First-principles data

PdCu2Sn2 [P-6m2]; PET-OMat-S (machine-learned potential); bulk modulus B$_{0}$ 96 GPa
Mn$_{13}$Al$_{4}$Sb$_{2}$Si$_{2}$O$_{28}$ [#12]; r2SCAN+U and HSE06; high-frequency relative permittivity 3.50; ε$_{ion}$ 6.92; refraction index 1.87; Δn 0.039; sub-gap reflectivity R 0.092; electronic polarizability 61.9 Å³ per formula unit; vs observed: refractive index = 1.95 (katoptrite, single crystal, at 589 nm, middle principal value)
C$_{5}$H$_{3}$N$_{2}$S$_{2}$ [#4]; r2SCAN+rVV10; 46 component of the elastic stiffness tensor in Voigt notation 0.9 GPa
VInO$_{3}$ [#148]; r2SCAN; lowest Γ-point phonon frequency excluding acoustic modes (imaginary reported as negative) 139.1 cm-1
Pb$_{2}$Se$_{3}$ [#12]; optB86b-vdW; mean atomic volume 29 A^3/atom
La$_{4}$Mg$_{5}$Ge$_{6}$ [#36]; r2SCAN; minimum Ge–Ge interatomic distance 2.56 Å; first-neighbor distance r(Mg–Ge) 2.63 Å; first-neighbor distance r(La–Ge) 3.09 Å
Ba3SnTeS4 [Cmcm]; r2SCAN+rVV10 and r2SCAN; electron Fröhlich parameter α$_{e}$ 2.54; e⁻ polaron binding energy 54 meV; polaron mass for electrons 0.90 mₑ; hole polaron coupling constant (Froehlich alpha) 4.12; hole-polaron binding energy E$_{b}$ 92 meV; average LO phonon energy 20 meV
PdP$_{3}$ [#204]; r2SCAN; E$_{f}$ -0.3 eV atom⁻¹
Sc$_{3}$Au$_{2}$Zn [#123]; r2SCAN; 11 component of the elastic stiffness tensor in Voigt notation 140 GPa; 12 component of the elastic stiffness tensor in Voigt notation 85.2 GPa; 13 component of the elastic stiffness tensor in Voigt notation 83.2 GPa; 33 component of the elastic stiffness tensor in Voigt notation 136 GPa; 44 component of the elastic stiffness tensor in Voigt notation 59.1 GPa; 66 component of the elastic stiffness tensor in Voigt notation 63.5 GPa
Y3Co2Si3 [C2/m]; MACE-MPA-0 (machine-learned potential); Hill-averaged shear modulus G$_{H}$ 33.60 GPa; VRH-averaged elastic modulus E 88.77 GPa; Hill-averaged Poisson ratio 0.321; longitudinal sound velocity v$_{l}$ (polycrystalline) 4.968 km s⁻¹; transverse sound velocity v$_{t}$ of the polycrystalline aggregate 2.551 km s⁻¹; Debye characteristic temperature from elastic data 319.6 K
V$_{2}$Ru$_{3}$Zn [#123], -0.8% uniaxial strain along [001]; HSE12; computed bandgap energy 0.0 eV
V$_{3}$O$_{2}$F$_{5}$ [#71], at 600 K; r2SCAN+U; cubic anharmonic force as a percentage of the harmonic force at classical thermal displacements 24; % of heat-carrying phonon scattering from 4ph processes 20; percentage contribution of tunneling to thermal conductivity 11